crystal, symmetry, theory, remark, result
Be4AlPS4, Imm2, DFT (PBE), -, unit-cell volume (Z = 2) 315.2 Å³
Zn2SnGeO6, R3, HSE06 hybrid DFT, -, unit cell volume (hexagonal axes) 319.1 Å³; number of formula units Z 3
Ra2SrBr6, P-62m, AM05, -, volume of the unit cell (9 atoms) 302.2 Å³
TiTaNbAl5, P4/mmm, r2SCAN meta-GGA, -, unit cell volume 128.9 Å³; number of formula units Z 1
boron nitride (BN), P-6m2, DFT-LDA, -, volume of the unit cell 34.61 Å³; number of atoms in the cell 4
TaVMoSi6, P2, CHGNet 0.3.0 (machine-learned potential), -, unit-cell volume 123.6 Å³; number of atoms in the cell 9
In2SnN, P6_3/mmc, PET-MAD-S 1.6 (machine-learned potential), -, unit cell volume (Z = 2) 158.5 Å³
bismuth chromite (BiCrO3), R32, DFT (PBEsol), -, volume of the conventional unit cell (hexagonal axes) 379.3 Å³; number of atoms in the cell 30
Co3Zn2Sn, P-3m1, PET-OMat-S (machine-learned potential), -, cell volume V 77.88 Å³; number of atoms in the cell 6
MoReGe3As, Cm, r2SCAN meta-GGA, -, cell volume (Z = 2) 197.8 Å³
Zr3Si5C8, P3m1, SevenNet-l3i5 (machine-learned potential), -, cell volume V 204.8 Å³; number of atoms in the cell 16
LiTaF6, Fm-3m, DFT (PBE), -, unit cell volume (32 atoms) 506.2 Å³
MnTaNb2S6, P-3m1, r²SCAN+rVV10, -, cell volume V 191.3 Å³; number of formula units Z 1; volume per atom 19.13 Å³
Mg2Al3Ge4, P-3m1, r2SCAN meta-GGA, -, conventional cell volume (9 atoms) 171.5 Å³
Cu2Te, Fm-3m, DFT (PBE), -, conventional cell volume (12 atoms) 235.7 Å³
SrThBr6, Pmma, r²SCAN+rVV10, -, volume of the conventional unit cell (16 atoms) 476.5 Å³; volume per atom 29.78 Å³
MnCo2InN, P4/mmm, r2SCAN meta-GGA, -, volume of the conventional unit cell (5 atoms) 59.05 Å³
MgCu2TiTe4, I-4, r2SCAN meta-GGA, -, conventional cell volume (Z = 2) 459.5 Å³; volume per atom 28.72 Å³
Zr4PTe5, C2/m, r2SCAN meta-GGA, -, volume of the unit cell 541.8 Å³; number of atoms in the cell 20
Ca2PbF6, P-6, r²SCAN+rVV10, -, unit cell volume 116.5 Å³; number of formula units Z 1
NaY3SiS7, P6_3, r²SCAN+rVV10, -, conventional cell volume (Z = 2) 485.3 Å³; volume per atom 20.22 Å³
InAlBi2, Pmmn, MACE-MPA-0 (machine-learned potential), -, conventional cell volume 228.5 Å³; number of formula units Z 2
RuCo2PtRh2Al6, Pmm2, HSE06 hybrid DFT, -, conventional cell volume 151.6 Å³; number of atoms in the cell 12
rock salt scandium arsenide, -, r²SCAN+SOC, -, cell volume V (8 atoms) 164.1 Å³
Ru4CoNi5, P2/m, HSEsol, doubtful, unit-cell volume 119.9 Å³; number of atoms in the cell 10
HfFeAl, Cmcm, r2SCAN meta-GGA, -, cell volume (Z = 8) 377.0 Å³; volume per atom 15.71 Å³
In4P2AsSb, P1, PET-OMat-S (machine-learned potential), -, cell volume 237.2 Å³; number of atoms in the cell 8; volume per atom 29.65 Å³
stannite Cu2HgSiTe4, I-42m, r2SCAN meta-GGA, -, unit cell volume (Z = 2) 448.3 Å³
Cu6Si, R-3m, DFT (PBEsol), -, unit cell volume (hexagonal axes) 241.9 Å³; number of atoms in the cell 21
Sr4AgTe5, P3m1, r2SCAN meta-GGA, -, volume of the conventional unit cell (Z = 1) 366.1 Å³
PdZn5, Amm2, r2SCAN meta-GGA, -, cell volume V (Z = 2) 167.0 Å³
Cu3GaTe2I2, P-4m2, HSE06 hybrid DFT, -, cell volume 224.0 Å³; number of formula units Z 1